First-principles data

DFT (r2SCAN) gives Sn<sub>7</sub>Mn<sub>8</sub>La<sub>21</sub>C<sub>12</sub> (Fm-3m, #225) an energy above hull of 0.0 meV/atom, a cohesive energy of 5.17 eV/atom, a states at Fermi level of 0.70 per eV per atom, an unenhanced Sommerfeld coefficient of 78.7 mJ/(mol K²), a density of 6.24 g/cm³ and a formation energy with spin-orbit coupling of -0.537 eV/atom.
DFT (r2SCAN) predicts that In<sub>3</sub>Sr<sub>2</sub>Ge (Cm, #8) has an energy above hull of 76 meV/atom, a cohesive energy of 2.98 eV/atom, a states at Fermi level of 0.37 per eV per atom, an unenhanced Sommerfeld coefficient of 5.16 mJ/(mol K²) and a density of 5.74 g/cm³.
DFT (r2SCAN) gives Pt<sub>2</sub>AgSe<sub>4</sub> (Fd-3m, #227) an energy above hull of 61 meV/atom, a cohesive energy of 3.81 eV/atom, a states at Fermi level of 0.63 per eV per atom, an unenhanced Sommerfeld coefficient of 10.29 mJ/(mol K²), a density of 8.65 g/cm³ and a formation energy with spin-orbit coupling of -0.322 eV/atom.
r2SCAN+rVV10 gives Sn<sub>2</sub>AgBaS<sub>4</sub> (Cmcm, #63) an energy above hull of 117 meV/atom, a cohesive energy of 3.95 eV/atom, a states at Fermi level of 0.36 per eV per atom, an unenhanced Sommerfeld coefficient of 6.80 mJ/(mol K²), a density of 5.20 g/cm³ and a formation energy with spin-orbit coupling of -0.865 eV/atom.
DFT (r2SCAN) gives RhNi<sub>3</sub>Se<sub>6</sub> (R3, #146) an energy above hull of 62 meV/atom, a cohesive energy of 3.81 eV/atom, a states at Fermi level of 0.33 per eV per atom, an unenhanced Sommerfeld coefficient of 7.7 mJ/(mol K²) and a density of 6.99 g/cm³.
DFT (r2SCAN) predicts that Zn<sub>8</sub>Au<sub>4</sub>Ag (Pmm2, #25) has an energy above hull of 63 meV/atom, a cohesive energy of 2.30 eV/atom, a states at Fermi level of 0.25 per eV per atom, an unenhanced Sommerfeld coefficient of 7.7 mJ/(mol K²), a density of 11.46 g/cm³ and a formation energy with spin-orbit coupling of -0.132 eV/atom.
DFT (r2SCAN) predicts that RhMnTi<sub>2</sub> (Fm-3m, #225) has an energy above hull of 52 meV/atom, a cohesive energy of 5.04 eV/atom, a states at Fermi level of 0.24 per eV per atom, an unenhanced Sommerfeld coefficient of 2.24 mJ/(mol K²) and a density of 7.62 g/cm³.
DFT (r2SCAN) gives Ba2CmReO6 (Fm-3m) an energy above hull of 5 meV/atom, a cohesive energy of 6.05 eV/atom, a states at Fermi level of 0.39 per eV per atom, an unenhanced Sommerfeld coefficient of 1.11 ×10⁻⁴ k_B/K per atom, a density of 8.69 g/cm³ and a net moment of 5 μB per formula unit.
DFT (r2SCAN) predicts that CoHfSi (P4/nmm, #129) has an energy above hull of 33 meV/atom, a cohesive energy of 6.02 eV/atom, a states at Fermi level of 0.71 per eV per atom, an unenhanced Sommerfeld coefficient of 5.01 mJ/(mol K²), a density of 10.16 g/cm³ and a formation energy with spin-orbit coupling of -0.774 eV/atom.
DFT (r2SCAN) gives TiTaNb4 (C2/m) an energy above hull of 30 meV/atom, a cohesive energy of 6.37 eV/atom, a states at Fermi level of 1.57 per eV per atom, an unenhanced Sommerfeld coefficient of 22.26 mJ/(mol K²), a density of 9.31 g/cm³ and a formation energy with spin-orbit coupling of 0.026 eV/atom.
DFT (r2SCAN) predicts that Rh<sub>2</sub>BaSb<sub>2</sub> (P4/nmm, #129) has an energy above hull of 39 meV/atom, a cohesive energy of 4.38 eV/atom, a states at Fermi level of 0.66 per eV per atom, an unenhanced Sommerfeld coefficient of 7.85 mJ/(mol K²), a density of 8.39 g/cm³ and a formation energy with spin-orbit coupling of -0.777 eV/atom.
DFT (r2SCAN) gives InAuPtMg (P4mm, #99) an energy above hull of 91 meV/atom, a cohesive energy of 3.85 eV/atom, a states at Fermi level of 0.28 per eV per atom, an unenhanced Sommerfeld coefficient of 2.60 mJ/(mol K²), a density of 12.52 g/cm³ and a formation energy with spin-orbit coupling of -0.521 eV/atom.
DFT (r2SCAN) gives Cu<sub>2</sub>Pd<sub>6</sub>Fe<sub>3</sub> (C2/m, #12) an energy above hull of 54 meV/atom, a cohesive energy of 4.33 eV/atom, a states at Fermi level of 0.53 per eV per atom, an unenhanced Sommerfeld coefficient of 13.6 mJ/(mol K²) and a density of 10.27 g/cm³.
DFT (r2SCAN) gives NiNpSi<sub>3</sub> (I4mm, #107) an energy above hull of 5 meV/atom, a cohesive energy of 5.20 eV/atom, a states at Fermi level of 0.30 per eV per atom, an unenhanced Sommerfeld coefficient of 3.60 mJ/(mol K²), a density of 8.00 g/cm³ and a formation energy with spin-orbit coupling of -0.576 eV/atom.
DFT (r2SCAN) predicts that IrPtAgO<sub>6</sub> (P-31c, #163) has an energy above hull of 62 meV/atom, a cohesive energy of 4.15 eV/atom, a states at Fermi level of 0.34 per eV per atom, an unenhanced Sommerfeld coefficient of 7.11 mJ/(mol K²), a density of 9.03 g/cm³ and a formation energy with spin-orbit coupling of -0.540 eV/atom.
DFT (r2SCAN) predicts that BaSr4Ir (C2/c) has an energy above hull of 54 meV/atom, a cohesive energy of 2.85 eV/atom, a states at Fermi level of 0.58 per eV per atom, an unenhanced Sommerfeld coefficient of 8.22 mJ/(mol K²), a density of 3.76 g/cm³ and a formation energy with spin-orbit coupling of -0.099 eV/atom.
DFT (r2SCAN) gives Be<sub>3</sub>Co<sub>4</sub>B (P4/mmm, #123) an energy above hull of 41 meV/atom, a cohesive energy of 4.76 eV/atom, a states at Fermi level of 0.48 per eV per atom, an unenhanced Sommerfeld coefficient of 9.04 mJ/(mol K²) and a density of 6.92 g/cm³.
DFT (r2SCAN) predicts that Al<sub>2</sub>Cu<sub>5</sub>Mn (P4/mmm, #123) has an energy above hull of 24 meV/atom, a cohesive energy of 3.93 eV/atom, a states at Fermi level of 0.26 per eV per atom, an unenhanced Sommerfeld coefficient of 4.88 mJ/(mol K²) and a density of 7.07 g/cm³.
DFT (r2SCAN) gives Ca12PdZn6 (Im-3) an energy above hull of 83 meV/atom, a cohesive energy of 2.16 eV/atom, a states at Fermi level of 0.83 per eV per atom, an unenhanced Sommerfeld coefficient of 37.2 mJ/(mol K²) and a density of 2.90 g/cm³.
DFT (r2SCAN) gives Sc5ZrCu4 (P4/mmm) an energy above hull of 20 meV/atom, a cohesive energy of 4.35 eV/atom, a states at Fermi level of 0.74 per eV per atom, an unenhanced Sommerfeld coefficient of 17.5 mJ/(mol K²) and a density of 5.17 g/cm³.
DFT (r2SCAN) gives Rh<sub>3</sub>Zr<sub>2</sub>Sc (P4/mmm, #123) an energy above hull of 50 meV/atom, a cohesive energy of 6.18 eV/atom, a states at Fermi level of 0.81 per eV per atom, an unenhanced Sommerfeld coefficient of 11.46 mJ/(mol K²) and a density of 8.56 g/cm³.
DFT (r2SCAN) predicts that SnNi<sub>6</sub>Se<sub>2</sub> (I4mm, #107) has an energy above hull of 48 meV/atom, a cohesive energy of 4.22 eV/atom, a states at Fermi level of 0.50 per eV per atom, an unenhanced Sommerfeld coefficient of 10.62 mJ/(mol K²), a density of 8.37 g/cm³ and a formation energy with spin-orbit coupling of -0.196 eV/atom.
r2SCAN+rVV10 predicts that Bi<sub>2</sub>Sr<sub>5</sub> (C2/c, #15) has an energy above hull of 66 meV/atom, a cohesive energy of 2.89 eV/atom, a states at Fermi level of 0.39 per eV per atom, an unenhanced Sommerfeld coefficient of 6.44 mJ/(mol K²), a density of 4.77 g/cm³ and a formation energy with spin-orbit coupling of -0.754 eV/atom.
DFT (r2SCAN) gives PtPd<sub>2</sub>Ir (P4mm, #99) an energy above hull of 88 meV/atom, a cohesive energy of 5.19 eV/atom, a states at Fermi level of 1.43 per eV per atom, an unenhanced Sommerfeld coefficient of 13.48 mJ/(mol K²), a density of 16.81 g/cm³ and a formation energy with spin-orbit coupling of 0.054 eV/atom.